Computed values

Crystal; Symmetry; Functional; Splitting of the top two valence bands [eV]
RbAgSe4; P212121; r2SCAN+rVV10; 0.00